[SevenNet-l3i5 (machine-learned potential)] CaBi2NbO6 (#146): compression modulus = 58 GPa
[r2SCAN meta-GGA] FeGa(11-20) slab (#166), 2 Ga termination above Fe2Ga2: displacement of surface gallium atoms away from the middle of the slab = 0.10 Å